HSE06 predicts that SrNiO2 (Cmcm, no. 63) has a unit cell volume of 220.8 Å³ and a number of atoms in the cell of 16.
HISS+SOC gives Zr3TiC2Sn2 (P3m1) a cell volume of 135.4 Å³ and a number of formula units Z of 1.
HSE06 predicts that Pb3Si (Pmma) has a conventional cell volume (Z = 2) of 283.5 Å³.
r2SCAN gives Ca4PdO6 (R-3c, no. 167) a unit cell volume (hexagonal axes) of 840.4 Å³, a number of atoms in the cell of 66 and a volume per atom of 12.73 Å³.